Calculations on RhAsP (space group P21/c) with r2SCAN yield an elastic constant C<sub>44</sub> of 94.1 GPa, an elastic constant C<sub>55</sub> of 87.3 GPa, an elastic constant C<sub>66</sub> of 113 GPa, an elastic constant C<sub>15</sub> of 16.6 GPa, an elastic constant C<sub>25</sub> of -17.9 GPa and an elastic constant C<sub>35</sub> of -36.3 GPa.

Calculations on AgRuLa<sub>2</sub> (space group Amm2) with r2SCAN yield a number of electrons in occupied 5d states per La atom of 2.2, a mean energy of the filled lanthanum 5d states measured from the Fermi level of -2.00 eV, a number of electrons in occupied 4f states per La atom of 0.2, a mean energy of the filled lanthanum 4f states measured from the Fermi level of -1.77 eV, a number of electrons in occupied 4d states per Ru atom of 7.4 and a mean energy of the filled ruthenium 4d states measured from the Fermi level of -1.99 eV.

With r2SCAN, we obtain for Mg<sub>2</sub>SrP<sub>2</sub> (space group P-3m1) (at T = 600 K) a κ<sub>L</sub>,a of 3.9 W/m-K, a b-axis lattice thermal conductivity of 3.9 W/m-K and a κ<sub>lat</sub> (c axis) of 3.0 W/m-K.

With r2SCAN+U, we obtain for Zn<sub>2</sub>FeP<sub>2</sub>O<sub>8</sub> (space group P-1) (at T = 300 K) a cubic force at classical thermal amplitudes (% of harmonic) of 15, a Γ<sub>4ph</sub> as a percentage of Γ<sub>total</sub> for heat-carrying phonons of 29 and a 100 × κ<sub>C</sub>/(κ<sub>P</sub> + κ<sub>C</sub>) of 16.